Within HSE06+D3, C24H18N6 (space group P-1, triclinic) is found to have a volume of the unit cell (Z = 1) of 477.8 Å³. Within r2SCAN, MgY2GeO6 (space group P21/c, monoclinic) is found to have a unit-cell volume of 218.8 Å³ and a number of formula units Z of 2. Within SCAN, BiSc2S (space group R-3m, rhombohedral) is found to have a unit cell volume (hexagonal axes, 12 atoms) of 261.2 Å³. Within LDA, silicon(IV) oxide (space group Fd-3m, cubic) is found to have a volume of the conventional unit cell of 404.9 Å³ and a number of atoms in the cell of 24.